| formula | space group | system | method | onset energy of strong light absorption (abs. coeff. 10/μm) [eV] | R(589 nm) [%] | RI at 589 nm | extinction coefficient at 589 nm | RI at 193 nm | extinction coefficient at 193 nm |
|---|---|---|---|---|---|---|---|---|---|
| LuAlB2O6 | R-3 | - | HSE06 | 8.188 | 6.998 | 1.719 | 0.000 | 1.893 | 0.000 |
| GaBr2 (gallium dibromide) | C2/m, No. 12 | at a pressure of 3 GPa | GW (G0W0 from r²SCAN) | 4.829 | 12.13 | 2.069 | 0.000 | 2.350 | 0.785 |
| K2H2SSe | P-1, No. 2 | - | PBEsol | 3.984 | 10.80 | 1.979 | 0.000 | 1.945 | 0.776 |
| CuAu-I ordered InGaAs2 | P-4m2 | - | r2SCAN | 1.837 | 39.75 | 4.153 | 1.010 | 1.223 | 2.569 |